Calculated properties

wurtzite GaN (space group P63mc), temperature: 300, carriers: holes, doping: 18 / r²SCAN's bands with HSE06's correction to the gap (without spin-orbit coupling) / calculated E_CBM − E_VBM of the bands used: 3.21 eV